First-principles data

LiBeP (P4/nmm, No. 129) by DFT-r2SCAN => Δa/a (%) per 1% ΔV/V 0.29, axial strain εc (%) at a volume strain of 1% 0.42
Zr3Ti2Ga3 (P63/mcm, No. 193) by DFT-r2SCAN => Δa/a (%) per 1% ΔV/V 0.30, axial strain εc (%) at a volume strain of 1% 0.40
Zn2Mo3O8 (P63mc) by r2SCAN+U => Δa/a (%) per 1% ΔV/V 0.25, axial strain εc (%) at a volume strain of 1% 0.50
stibnite Sb2S3 by r2SCAN+rVV10 => Δa/a (%) per 1% ΔV/V 0.59, axial strain εb (%) at a volume strain of 1% 0.06, axial strain εc (%) at a volume strain of 1% 0.36
YCo3O6 (C2/m, No. 12) by r2SCAN+U => Δa/a (%) per 1% ΔV/V 0.28, axial strain εb (%) at a volume strain of 1% 0.28, axial strain εc (%) at a volume strain of 1% 0.43
Mg4MnO5 (C2/m) by r2SCAN+U => Δa/a (%) per 1% ΔV/V 0.32, axial strain εb (%) at a volume strain of 1% 0.34, axial strain εc (%) at a volume strain of 1% 0.33
BiScO4 (Cmmm, No. 65) by DFT-r2SCAN => Δa/a (%) per 1% ΔV/V 0.34, axial strain εb (%) at a volume strain of 1% 0.47, axial strain εc (%) at a volume strain of 1% 0.19
rhombohedral BiAlO3 (R3c, No. 161) by DFT-r2SCAN => Δa/a (%) per 1% ΔV/V 0.27, axial strain εc (%) at a volume strain of 1% 0.46
LaAg2 (Imma) by DFT-r2SCAN => Δa/a (%) per 1% ΔV/V 0.06, axial strain εb (%) at a volume strain of 1% 0.71, axial strain εc (%) at a volume strain of 1% 0.23
Mg5Te4Se (P3m1, No. 156) by r2SCAN+rVV10 => Δa/a (%) per 1% ΔV/V 0.34, axial strain εc (%) at a volume strain of 1% 0.33
Cd4ZnTe5 (R3m) by r2SCAN+rVV10 => Δa/a (%) per 1% ΔV/V 0.35, axial strain εc (%) at a volume strain of 1% 0.30
beta-Mg2V2O7 by DFT-r2SCAN => Δa/a (%) per 1% ΔV/V 0.16, axial strain εb (%) at a volume strain of 1% 0.37, axial strain εc (%) at a volume strain of 1% 0.47
CaAu (Cmcm, No. 63) by DFT-r2SCAN => Δa/a (%) per 1% ΔV/V 0.53, axial strain εb (%) at a volume strain of 1% 0.26, axial strain εc (%) at a volume strain of 1% 0.21